crystal & space group & system & theory & remark & result \\
\hline
zirconium monosulfide & #129 & at 300 K & r2SCAN & metallic, and in good metals electrons carry most of the heat; the lattice part leaves out scattering by electrons, so may be too high & κ_L,a 8.1 W/mK; lattice thermal conductivity along [010] 8.1 W/mK; κ_lat (c axis) 1.8 W/mK \\
barium squarate & #140 & at 600 K & r2SCAN & - & lattice heat conductivity 1.8 W/mK; monoisotopic lattice thermal conductivity 1.8 W/mK; κ_lat (grain size 100 nm) 1.5 W/mK; phonon thermal diffusivity 0.76 mm²/s; constant-volume heat capacity 2.35 MJ/(m³ K) \\
orthorhombic lithium magnesium nitride & - & at 600 K & r2SCAN & - & κ_L,a 4.6 W/mK; lattice thermal conductivity along [010] 5.0 W/mK; κ_lat (c axis) 4.9 W/mK \\
CuCo₃(PO₄)₄ & #6 & at 300 K & r²SCAN+U & - & lattice heat conductivity 3.4 W/mK; monoisotopic lattice thermal conductivity 3.4 W/mK; κ_lat (grain size 100 nm) 2.8 W/mK; phonon thermal diffusivity 1.4 mm²/s; constant-volume heat capacity 2.41 MJ/(m³ K); heat-capacity-weighted anharmonic phonon linewidth as a percentage of frequency 2.1 \\
potassium magnesium tin sulfide (K₂MgSn₂S₆) & #12 & at 300 K & r²SCAN+rVV10 & - & lattice heat conductivity 2.2 W/mK; monoisotopic lattice thermal conductivity 2.2 W/mK; κ_lat (grain size 100 nm) 1.7 W/mK; phonon thermal diffusivity 1.4 mm²/s; constant-volume heat capacity 1.55 MJ/(m³ K); heat-capacity-weighted anharmonic phonon linewidth as a percentage of frequency 2.6 \\
barium copper chromium selenide (BaCuCrSe₃) & #11 & at 300 K & r2SCAN & - & κ_L,a 1.6 W/mK; lattice thermal conductivity along [010] 3.1 W/mK; κ_lat (c axis) 1.9 W/mK \\
CoGaTeO₆ & #102 & at 600 K & r²SCAN+U & - & κ_L,a 12 W/mK; lattice thermal conductivity along [010] 12 W/mK; κ_lat (c axis) 15 W/mK \\
ZnBeSi₂N₄ & #82 & at 600 K & r2SCAN & - & lattice heat conductivity 21 W/mK; monoisotopic lattice thermal conductivity 22 W/mK; κ_lat (grain size 100 nm) 12 W/mK; phonon thermal diffusivity 5.7 mm²/s; constant-volume heat capacity 3.79 MJ/(m³ K); heat-capacity-weighted anharmonic phonon linewidth as a percentage of frequency 0.92 \\
TlNdSe2 & R-3m & at 300 K & r²SCAN+rVV10 & - & lattice heat conductivity 1.5 W/mK; monoisotopic lattice thermal conductivity 1.6 W/mK; κ_lat (grain size 100 nm) 1.2 W/mK; phonon thermal diffusivity 1.2 mm²/s; constant-volume heat capacity 1.33 MJ/(m³ K); heat-capacity-weighted anharmonic phonon linewidth as a percentage of frequency 2.5 \\
lanthanum lutetium beryllium sulfide (La₃LuBeS₇) & #173 & at 300 K & r2SCAN & - & lattice heat conductivity 1.9 W/mK; monoisotopic lattice thermal conductivity 1.9 W/mK; κ_lat (grain size 100 nm) 1.3 W/mK; phonon thermal diffusivity 1.2 mm²/s; constant-volume heat capacity 1.59 MJ/(m³ K); heat-capacity-weighted anharmonic phonon linewidth as a percentage of frequency 2.1 \\
copper cobalt gallium oxide (CuCoGaO₄) & #74 & at 300 K & r²SCAN+U & - & κ_L,a 30 W/mK; lattice thermal conductivity along [010] 29 W/mK; κ_lat (c axis) 30 W/mK \\
ordered ZnSe₀.₂₅S₀.₇₅ & #160 & at 600 K & r2SCAN & - & κ_L,a 8.2 W/mK; lattice thermal conductivity along [010] 8.2 W/mK; κ_lat (c axis) 7.5 W/mK \\
demicheleite-(Br) (bismuth sulfobromide) & #62 & at 300 K & r²SCAN+rVV10 & - & κ_L,a 0.57 W/mK; lattice thermal conductivity along [010] 2.3 W/mK; κ_lat (c axis) 0.66 W/mK \\
Zn₂FeSbO₆ & #146 & at 300 K & r²SCAN+U & - & lattice heat conductivity 5.9 W/mK; monoisotopic lattice thermal conductivity 5.9 W/mK; κ_lat (grain size 100 nm) 3.7 W/mK; phonon thermal diffusivity 1.9 mm²/s; constant-volume heat capacity 3.01 MJ/(m³ K); heat-capacity-weighted anharmonic phonon linewidth as a percentage of frequency 2.6 \\
Mg₂TeO₅ & #15 & at 300 K & r2SCAN & - & κ_L,a 9.2 W/mK; lattice thermal conductivity along [010] 8.7 W/mK; κ_lat (c axis) 14 W/mK \\
pyrochlore Lu₂Ru₂O₇ & - & at 300 K & r2SCAN & - & lattice heat conductivity 3.6 W/mK; monoisotopic lattice thermal conductivity 3.6 W/mK; κ_lat (grain size 100 nm) 2.4 W/mK; phonon thermal diffusivity 1.3 mm²/s; constant-volume heat capacity 2.78 MJ/(m³ K); heat-capacity-weighted anharmonic phonon linewidth as a percentage of frequency 3.9 \\
Tl₂Ni(H₂P₂O₇)₂·2H₂O & #2 & at 300 K & r²SCAN+U+rVV10 & - & κ_L,a 1.1 W/mK; lattice thermal conductivity along [010] 0.85 W/mK; κ_lat (c axis) 1.0 W/mK \\
delafossite copper indium oxide & - & at 600 K & r2SCAN & - & κ_L,a 11 W/mK; lattice thermal conductivity along [010] 11 W/mK; κ_lat (c axis) 16 W/mK \\
MnCrVS4 & Cm & at 600 K & r2SCAN & - & lattice heat conductivity 1.8 W/mK; monoisotopic lattice thermal conductivity 1.8 W/mK; κ_lat (grain size 100 nm) 1.5 W/mK; phonon thermal diffusivity 0.77 mm²/s; constant-volume heat capacity 2.37 MJ/(m³ K); heat-capacity-weighted anharmonic phonon linewidth as a percentage of frequency 4.8 \\
germanium nitride & #159 & at 600 K & r2SCAN & - & κ_L,a 17 W/mK; lattice thermal conductivity along [010] 17 W/mK; κ_lat (c axis) 27 W/mK \\
ordered Ga₀.₇₅Al₀.₂₅N & #6 & at 600 K & r2SCAN & - & κ_L,a 50 W/mK; lattice thermal conductivity along [010] 66 W/mK; κ_lat (c axis) 52 W/mK \\
CaAs₂O₆ & #193 & at 600 K & r2SCAN & - & lattice heat conductivity 8.6 W/mK; monoisotopic lattice thermal conductivity 8.6 W/mK; κ_lat (grain size 100 nm) 6.4 W/mK; phonon thermal diffusivity 2.7 mm²/s; constant-volume heat capacity 3.22 MJ/(m³ K); heat-capacity-weighted anharmonic phonon linewidth as a percentage of frequency 1.9 \\
manganese scandium gallium sulfide (MnScGaS₄) & #62 & at 600 K & r2SCAN & - & κ_L,a 1.3 W/mK; lattice thermal conductivity along [010] 1.8 W/mK; κ_lat (c axis) 1.9 W/mK \\
Sr₃Si₂As₄ & #15 & at 300 K & r²SCAN+rVV10 & - & κ_L,a 3.7 W/mK; lattice thermal conductivity along [010] 3.1 W/mK; κ_lat (c axis) 3.6 W/mK \\